{"formula": "Ba2Mg17", "sg": "R-3m", "xc": "DFT-PBE", "conventional cell volume (hexagonal axes, Z = 3) [Å³]": 1525, "volume per atom [Å³]": 26.75}
{"formula": "Tl₂UTe₃", "sg": "#12", "xc": "r2SCAN+rVV10", "conventional cell volume (Z = 4) [Å³]": 854.6}
{"formula": "1T-SnSe₂", "sg": "#164", "xc": "DFT (r2SCAN)", "conventional cell volume [Å³]": 83.40, "number of atoms in the cell": 3}
{"formula": "MgH₂WO₅", "sg": "#2", "xc": "DFT-PBEsol", "conventional cell volume [Å³]": 212.5, "number of atoms in the cell": 18, "volume per atom [Å³]": 11.81}
{"formula": "HgCdSeTe", "sg": "#156", "xc": "SevenNet-0 (machine-learned potential)", "conventional cell volume [Å³]": 268.3, "number of formula units Z": 2, "volume per atom [Å³]": 33.54}
{"formula": "YPtGe₂", "sg": "#63", "xc": "PET-OMAD-S (machine-learned potential)", "conventional cell volume (Z = 4) [Å³]": 306.3}
{"formula": "CoWBO₆", "sg": "#150", "xc": "r2SCAN+U", "conventional cell volume (36 atoms) [Å³]": 366.8}
{"formula": "Sc₂Ni₃Ge₅", "sg": "#72", "xc": "DFT (r2SCAN)", "conventional cell volume (40 atoms) [Å³]": 615.2, "volume per atom [Å³]": 15.38}
{"formula": "Ba₄Pt₃O₉", "sg": "#1", "xc": "r2SCAN+rVV10", "conventional cell volume (Z = 3) [Å³]": 752.6}
{"formula": "NaAgZn₂In₂S₆", "sg": "#6", "xc": "DFT (r2SCAN)", "conventional cell volume (Z = 1) [Å³]": 280.6}
{"formula": "Au₂In₃", "sg": "#164", "xc": "DFT-PBEsol", "conventional cell volume (5 atoms) [Å³]": 112.8}
{"formula": "In₅P₂As₃", "sg": "#160", "xc": "SevenNet-0 (machine-learned potential)", "conventional cell volume (hexagonal axes) [Å³]": 845.1, "number of formula units Z": 3}
{"formula": "apatite Ca₅(PO₄)₃F", "xc": "SCAN", "conventional cell volume (Z = 2) [Å³]": 517.0}
{"formula": "Ni₂VPb", "sg": "#63", "xc": "DFT (r2SCAN)", "conventional cell volume [Å³]": 520.0, "number of atoms in the cell": 32}
{"formula": "LiPaTiO₅", "sg": "#15", "xc": "DFT (r2SCAN)", "conventional cell volume (32 atoms) [Å³]": 464.3, "volume per atom [Å³]": 14.51}
{"formula": "galena (PbS)", "sg": "Fm-3m", "xc": "DFT-PBEsol", "conventional cell volume (Z = 4) [Å³]": 204.9, "volume per atom [Å³]": 25.61}
{"formula": "MgIn₂P₂", "sg": "#194", "xc": "DFT (r2SCAN)", "conventional cell volume (10 atoms) [Å³]": 228.1}
{"formula": "Li3Ag2", "sg": "P4/mmm", "xc": "DFT-PBEsol", "conventional cell volume (Z = 2) [Å³]": 156.8}
{"formula": "Cd2SiGeP2Bi2", "sg": "C2", "xc": "DFT (r2SCAN)", "conventional cell volume [Å³]": 436.9, "number of atoms in the cell": 16, "volume per atom [Å³]": 27.30}
{"formula": "MoAg", "sg": "Cmme", "xc": "DFT-PBEsol", "conventional cell volume (8 atoms) [Å³]": 128.0}
{"formula": "InBF₄", "sg": "#121", "xc": "DFT (r2SCAN)", "conventional cell volume (12 atoms) [Å³]": 206.5}
{"formula": "Fe₅As", "sg": "#12", "xc": "DFT (r2SCAN)", "conventional cell volume (Z = 2) [Å³]": 147.8, "volume per atom [Å³]": 12.32}
{"formula": "In₃BNSb₃", "sg": "#160", "xc": "hybrid DFT (HSE06)", "conventional cell volume (hexagonal axes, Z = 3) [Å³]": 598.2}
{"formula": "Al2CS", "sg": "R-3m", "xc": "r2SCAN-L", "conventional cell volume (hexagonal axes) [Å³]": 143.4, "number of atoms in the cell": 12}